Simulation summary

Task: estimate the r2SCAN result for Li2Ca3C4 (I4/mmm).
Answer: total magnetic moment 0.00 μB/formula unit

Task: estimate the r2SCAN result for Ti$_{6}$C (P$\bar{3}$1m, No. 162).
Answer: total magnetic moment 0.00 μB/formula unit

Task: estimate the r²SCAN+U+rVV10 result for Cs$_{2}$MnCl$_{4}$ (P2$_{1}$/m, No. 11).
Answer: total magnetic moment 0.00 μB/formula unit

Q: What does r2SCAN give for Mg$_{2}$ZrO$_{4}$ (P4$_{1}$22, No. 91)?
A: The total magnetic moment is 0.00 μB/formula unit.

Task: estimate the r²SCAN+U+rVV10 result for CuCr$_{2}$O$_{6}$ (P4$_{2}$/mnm, No. 136).
Answer: total magnetic moment 1.00 μB/formula unit

Task: estimate the r2SCAN result for KAgAu$_{2}$Zn$_{2}$ (Cmmm, No. 65).
Answer: total magnetic moment 0.00 μB/formula unit

Task: estimate the r²SCAN+rVV10 result for Sr$_{2}$TiRuO$_{6}$ (P4/mmm, No. 123) (remark: other calculations of this phase find no net moment).
Answer: total magnetic moment 0.92 μB/formula unit

Q: What does HSE06 give for hexagonal MnAs?
A: The total magnetic moment is 4.01 μB/formula unit.